GGA-PBEsol gives ZrTi2C3 [I4/mmm] an atomic volume of 11.0 A^3/atom.